First-principles data

compound	space group	theory	result
Sn₃CGe₂	P3m1, trigonal	PW91	volume of the conventional unit cell 152.4 Å³; number of formula units Z 1
Rb₃Na(TeO₃)₂	P3̄, trigonal	r2SCAN+rVV10	cell volume V 233.4 Å³; number of formula units Z 1
Rh₂Au₃	I4/mmm, tetragonal	PET-OMat-S (machine-learned potential)	cell volume V (10 atoms) 163.2 Å³
lutetium oxyselenide (Lu₂O₂Se)	P3̄m1, trigonal	r2SCAN meta-GGA	unit cell volume 81.01 Å³; number of formula units Z 1
Li₃SeH	Pm3̄m, cubic	DFT-LDA	unit-cell volume (Z = 1) 58.20 Å³; volume per atom 11.64 Å³
Au	Im-3m	DFT-LDA	unit-cell volume 33.45 Å³; number of atoms in the cell 2
Ti₂SnO₅	P3̄, trigonal	r2SCAN+rVV10	unit cell volume 634.1 Å³; number of formula units Z 6
MnFe₃F₁₂	C2/c, monoclinic	r2SCAN+U	volume of the unit cell 803.8 Å³; number of formula units Z 4
Rb₂AgTlI₄	P2/m, monoclinic	r2SCAN+rVV10+SOC	volume of the conventional unit cell (Z = 1) 328.2 Å³
Ti₃VReCoO	I4₁md, tetragonal	r2SCAN meta-GGA	cell volume (Z = 8) 729.7 Å³
LiMnTiBr₆	P312, trigonal	r2SCAN+U+rVV10	unit-cell volume 232.7 Å³; number of formula units Z 1
Mg₃ZnSe₂S₂	P4/mmm, tetragonal	SevenNet-l3i5 (machine-learned potential)	unit-cell volume 152.7 Å³; number of formula units Z 1
ScSbV2O8	P2	HSE06 hybrid DFT	volume of the conventional unit cell (12 atoms) 242.3 Å³; volume per atom 20.19 Å³
Cs₂CdZnF₆	Fm3̄m, cubic	MS2	unit cell volume 659.0 Å³; number of formula units Z 4; volume per atom 16.48 Å³
LiMgBO3	C2/c	DFT-LDA	unit-cell volume (Z = 4) 207.7 Å³
MgAg2GeS4	I-42m	r2SCAN meta-GGA	volume of the conventional unit cell (16 atoms) 358.3 Å³
La₄Au₃Cu	Pmm2, orthorhombic	GGA-PBEsol	unit cell volume 207.9 Å³; number of atoms in the cell 8; volume per atom 25.99 Å³
rubidium germanium chloride (RbGeCl₃)	R3̄, rhombohedral	HSE06 hybrid DFT	cell volume V (hexagonal axes, 30 atoms) 1179 Å³
Lu₂AlSn₃O₆	C2/m, monoclinic	r2SCAN meta-GGA	cell volume V (Z = 2) 359.9 Å³
BaSrBiSbO₆	P1̄, triclinic	r2SCAN meta-GGA	unit cell volume 305.2 Å³; number of formula units Z 2
SrEu2Ti2O7	I4/mmm	r2SCAN meta-GGA	unit cell volume 305.3 Å³; number of atoms in the cell 24
6H-SrMnO3	P63/mmc	r2SCAN meta-GGA	volume of the unit cell (30 atoms) 339.6 Å³
ordered BaMg₀.₇₅Cd₀.₂₅	P4/mmm, tetragonal	rMS-RPBEl	volume of the unit cell 335.0 Å³; number of atoms in the cell 8
PdSiTe	F-43m	GGA-PBEsol	unit cell volume (Z = 4) 247.3 Å³